formula, space group, case, functional, remark, highest-frequency Γ mode without LO–TO splitting [cm-1]
tetragonal Pb2ZnSeTe2, I-4m2, -, PET-MAD-S 1.6 (machine-learned potential), without LO-TO splitting, 174
orthorhombic Cd2HgS2Te, Imm2, biaxially strained by +3% in the (010) plane, DFT (PBEsol), without LO-TO splitting, 259
orthorhombic RbAuH2I4, I222, cell parameters taken from RbAgH2I4, optB88-vdW, without LO-TO splitting, 625
Y2Co(SO4)2(TeO3)2, P-1, -, r2SCAN+U, without LO-TO splitting, 1140
tetragonal ZrIn3, I4/mmm, "+2.4% (001) biaxial strain, out-of-plane dimension fixed", DFT (PBEsol), without LO-TO splitting, 163
MgCd4S5, I-4m2, -, DFT (PBEsol), without LO-TO splitting, 358
rhombohedral KBOC, R3m, -, DFT (r2SCAN), without LO-TO splitting, 1434
trigonal Cu2In3, P-3m1, -, PET-OMat-S (machine-learned potential), without LO-TO splitting, 166